Calculated properties

Li₂PtCl₆ (space group R3̄) was studied in HSE06+D3, where its total magnetic moment equals 0.00 μB/formula unit.
PtNi₂ (space group P3̄m1) was studied in LDA (remark: another spin order may be lower), where its net moment equals 1.52 μB/formula unit.
Within GGA-PBEsol, MnCu₃Zn₄ (space group P4/mmm) (remark: another spin order may be lower) is found to have a net moment of 2.60 μB/formula unit.
copper(II) metaborate (CuB₂O₄) (space group I4̄) was studied in r2SCAN+U, where its net magnetic moment equals 0.00 μB per formula unit.
Within HSE, MnSbSe₂Br (space group Pnma) (remark: not the ground state) is found to have a magnetic moment per formula unit of 5.0 μB.
Within r2SCAN+rVV10, Ba3P4 (space group Fdd2) is found to have a total spin moment of 0.00 μB per formula unit.
Within GGA-PBEsol, Y₃Au₂ (space group P4/mbm) is found to have a M_tot of 0.00 μB per formula unit.
Within r²SCAN, LiYPtSn (space group F4̄3m) is found to have a net moment per formula unit of 0.00 μB.